With HSE, we obtain for a vacancy of Si next to a vacancy of Si in 4H-SiC [P63mc] (remark: v_Si–v_Si(-3) can rearrange into a lower defect; the host may rearrange around v_Si–v_Si(-3); another spin is within 0.1 eV) a total magnetization for charge state q = -3 of 5 Bohr magnetons. Calculations on C14H10Br4FeS9 [P-1] (P = 2 GPa) with rVV10 yield a lowest q = 0 optical phonon frequency ν_opt (minus sign if imaginary) of 10.01 cm^-1. Calculations on BaSrCaH2S2 [I4mm] with r²SCAN yield an enthalpy of formation of -1.6 eV/atom. Calculations on Na2SrUTe4 [I-4m2] with r2SCAN+rVV10 yield a net magnetization of 0.0 μB/atom. Calculations on novgorodovaite (Ca2(C2O4)Cl2·2H2O) with r2SCAN+U, scaled to measurement yield a Mn²⁺ emission energy (r2SCAN+U) of 2.20 eV. Calculations on RhTeAt [C2/m] with HSE yield a calculated band gap of 0.5 eV. Calculations on Cs3Cu2CdBr9 [P-3m1] with r2SCAN+U+rVV10 yield an EFG Vzz (Cu) of -0.13 ×10²¹ V/m², a quadrupole asymmetry parameter for copper of 0.00, a modulus of the copper nuclear quadrupole coupling e²Qq/h of 0.684 MHz, a max. NQR freq. (Cu) of 0.342 MHz, an EFG Vzz (Cd) of -0.65 ×10²¹ V/m² and a quadrupole asymmetry parameter for cadmium of 0.00. With r2SCAN+rVV10, we obtain for WSSe on PtSe2 a binding energy between the layers of 16.2 meV/Å^2, a d_int of 3.52 angstrom and a potential step due to the interface dipole of -0.104 eV.